{"formula": "Ag2SnAsTe4", "sg": "P2/m, monoclinic", "xc": "r2SCAN+rVV10", "states at Fermi level with spin-orbit coupling [per eV per atom]": 0.21}